Calculated properties

According to TASK, Li2SrGeS4 (#121) has a calculated min. direct gap minus Eg (TASK mGGA) of 0.00 eV.
According to TASK, AgCdVO4 (#9) has a calculated min. direct gap minus Eg (TASK mGGA) of 0.07 eV.